First-principles data

compound; space group; functional; result
tetragonal Ga1 N2 Y1; P-4m2, tetragonal; PBEsol; long-wavelength refractive index (mean over directions) 2.680
trigonal In1 N3 Sc2; P-3m1, trigonal; PBEsol; "long-wavelength refractive index (mean over directions) 3.090; birefringence (extraordinary less ordinary index) -0.064"